DFT results

| Formula | Space group | Functional | ΔHf [eV atom⁻¹] |
|---|---|---|---|
| Ba4As2O | I4mm | r²SCAN+rVV10 | -1.81 |